Task: estimate the PET-OMat-S (machine-learned potential) result for cesium potassium silver arsenide (Cs₃KAg₂As₂) (Pm).
Answer: volume of the conventional unit cell (8 atoms) 296.5 Å³

Q: What does PW91 give for chalcopyrite MgSnAs2 (I-42d)?
A: The unit cell volume (Z = 4) is 456.1 Å³ and the volume per atom is 28.50 Å³.

Task: estimate the DFT-PBE result for rock-salt YN (Fm-3m).
Answer: cell volume V 118.0 Å³ and number of atoms in the cell 8

Task: estimate the DFT-r2SCAN result for HgAg₂SiSeS₃ (Cm).
Answer: unit cell volume 370.1 Å³, number of formula units Z 2 and volume per atom 23.13 Å³

Task: estimate the DFT-r2SCAN result for BaV3NS4 (Pm).
Answer: unit cell volume (Z = 2) 351.2 Å³

Task: estimate the DFT-r2SCAN result for scandium indium gallium nitride (Sc₂InGa₂N₅) (Immm).
Answer: cell volume V 220.1 Å³ and number of formula units Z 2

Task: estimate the SevenNet-l3i5 (machine-learned potential) result for Nb2Co4Pt3 (P-3m1).
Answer: unit cell volume 125.2 Å³ and number of atoms in the cell 9

Q: What does GFN1-xTB (tight binding) give for intermetallic W₇Ru (C2/m)?
A: The cell volume V is 269.8 Å³ and the number of formula units Z is 2.